With r2SCAN meta-GGA, we obtain for Ir₆FeTi (P4/mmm, No. 123) a states at the Fermi level per eV per atom of its element (Ti 3d) of 0.37, a states at the Fermi level per eV per atom of its element (Fe 3d) of 0.48 and a states at the Fermi level per eV per atom of its element (Ir 5d) of 0.72. With r2SCAN+rVV10, we obtain for La₄GeAsN (Cmcm, No. 63) a states at the Fermi level per eV per atom of its element (La 5d) of 0.73, a states at the Fermi level per eV per atom of its element (La 4f) of 0.084, a states at the Fermi level per eV per atom of its element (Ge 4s) of 0.006, a states at the Fermi level per eV per atom of its element (Ge 4p) of 0.15, a states at the Fermi level per eV per atom of its element (As 4s) of 0.006 and a states at the Fermi level per eV per atom of its element (As 4p) of 0.086. With r2SCAN meta-GGA, we obtain for Os₄Y₃Ge₁₃ (Pm3̄n, No. 223) a states at the Fermi level per eV per atom of its element (Y 4d) of 0.28, a states at the Fermi level per eV per atom of its element (Os 5d) of 0.43, a states at the Fermi level per eV per atom of its element (Ge 4s) of 0.026 and a states at the Fermi level per eV per atom of its element (Ge 4p) of 0.24. With r2SCAN meta-GGA, we obtain for AuRh₂Mg₈ (C2/m, No. 12) a states at the Fermi level per eV per atom of its element (Rh 4d) of 0.31 and a states at the Fermi level per eV per atom of its element (Au 5d) of 0.046. With r2SCAN meta-GGA, we obtain for Hf4NiGe (I422) a states at the Fermi level per eV per atom of its element (Hf 5d) of 1.38, a states at the Fermi level per eV per atom of its element (Ni 3d) of 0.71, a states at the Fermi level per eV per atom of its element (Ge 4s) of 0.010 and a states at the Fermi level per eV per atom of its element (Ge 4p) of 0.28. With r2SCAN meta-GGA, we obtain for CoVAs (F4̄3m, No. 216) a states at the Fermi level per eV per atom of its element (V 3d) of 1.47, a states at the Fermi level per eV per atom of its element (Co 3d) of 0.78, a states at the Fermi level per eV per atom of its element (As 4s) of 0.011 and a states at the Fermi level per eV per atom of its element (As 4p) of 0.10. Calculations on Sr3MgRh3 (Cmcm) with r2SCAN meta-GGA yield a states at the Fermi level per eV per atom of its element (Sr 4d) of 0.18 and a states at the Fermi level per eV per atom of its element (Rh 4d) of 0.52. With r2SCAN meta-GGA, we obtain for YPd7As2 (I4/mmm) a states at the Fermi level per eV per atom of its element (Y 4d) of 0.24, a states at the Fermi level per eV per atom of its element (Pd 4d) of 0.31, a states at the Fermi level per eV per atom of its element (As 4s) of 0.057 and a states at the Fermi level per eV per atom of its element (As 4p) of 0.59. Calculations on Mn₂YCaO₆ (Pmc2₁, No. 26) with r2SCAN+U yield a states at the Fermi level per eV per atom of its element (Ca 3d) of 0.008, a states at the Fermi level per eV per atom of its element (Y 4d) of 0.014, a states at the Fermi level per eV per atom of its element (Mn 3d) of 0.39 and a states at the Fermi level per eV per atom of its element (O 2p) of 0.093. Calculations on Zr₂HfC₂ (C2/c, No. 15) with r2SCAN meta-GGA yield a states at the Fermi level per eV per atom of its element (Hf 5d) of 0.51, a states at the Fermi level per eV per atom of its element (Zr 4d) of 0.74 and a states at the Fermi level per eV per atom of its element (C 2p) of 0.086. With r2SCAN meta-GGA, we obtain for Sn₂ZnPdBa (I4̄m2, No. 119) a states at the Fermi level per eV per atom of its element (Ba 5d) of 0.43, a states at the Fermi level per eV per atom of its element (Pd 4d) of 0.24, a states at the Fermi level per eV per atom of its element (Zn 3d) of 0.011, a states at the Fermi level per eV per atom of its element (Sn 5s) of 0.045 and a states at the Fermi level per eV per atom of its element (Sn 5p) of 0.44. With r2SCAN meta-GGA, we obtain for In₆Mg₆Ca (Immm, No. 71) a states at the Fermi level per eV per atom of its element (Ca 3d) of 0.31, a states at the Fermi level per eV per atom of its element (In 5s) of 0.089 and a states at the Fermi level per eV per atom of its element (In 5p) of 0.40.